DFT results

With r2SCAN meta-GGA, we obtain for rhombohedral PdNiGe$_{2}$Si$_{2}$ (#166) a volume of the unit cell (hexagonal axes, 18 atoms) of 281.8 Å³ and a volume per atom of 15.65 Å³.
Calculations on CdIn2SiO6 (P-6m2) with MACE-MPA-0 (machine-learned potential) yield a unit-cell volume (10 atoms) of 133.5 Å³.
With r2SCAN+rVV10, we obtain for Y6Ge2SbTe3 (C2/m) a volume of the unit cell of 673.9 Å³ and a number of formula units Z of 2.
With r2SCAN meta-GGA, we obtain for tetragonal vanadium tungsten carbide VW$_{4}$C$_{3}$ (#140) a unit cell volume (Z = 4) of 366.2 Å³ and a volume per atom of 11.44 Å³.
Calculations on rhombohedral ordered Mg$_{0.8}$Cd$_{0.2}$Te (#160) with PBEsol+D4 yield a unit-cell volume (hexagonal axes, 30 atoms) of 985.4 Å³.
Calculations on monoclinic Cs$_{2}$Al$_{2}$O$_{3}$(O$_{2}$) (#8) with r2SCAN+rVV10 yield a cell volume of 304.7 Å³ and a number of formula units Z of 2.
Calculations on HfGa2-type TiAl$_{2}$ with r2SCAN meta-GGA yield a volume of the unit cell (24 atoms) of 377.0 Å³.
With r2SCAN meta-GGA, we obtain for cubic UAuCu$_{4}$ intermetallic (#216) (remark: doubtful) a cell volume (24 atoms) of 359.6 Å³ and a volume per atom of 14.98 Å³.
With PET-OMat-S (machine-learned potential), we obtain for monoclinic Si$_{4}$Ge$_{3}$Sn (#6) a cell volume of 186.8 Å³, a number of formula units Z of 1 and a volume per atom of 23.35 Å³.
With DFT (PBEsol), we obtain for CuSnO2 (I4mm) a cell volume V (8 atoms) of 122.9 Å³ and a volume per atom of 15.36 Å³.
With PET-OMat-S (machine-learned potential), we obtain for hexagonal strontium gold phosphide SrAuP (#194) a unit cell volume (6 atoms) of 141.7 Å³.
Calculations on trigonal calcium iridium phosphide CaIr$_{2}$P$_{2}$ (#154) with r2SCAN meta-GGA yield a cell volume of 267.4 Å³, a number of atoms in the cell of 15 and a volume per atom of 17.83 Å³.